{"compound": "CrN", "space_group": "P-6m2", "method": "r2SCAN", "N_3d(E_F) of Cr in states/(eV·Cr atom)": 0.62, "N_2p(E_F) of N in states/(eV·N atom)": 0.084}
{"compound": "Ta2NbCo9", "space_group": "R-3m", "method": "r2SCAN", "bandgap calculated with spin–orbit coupling (SOC) [eV]": 0.00}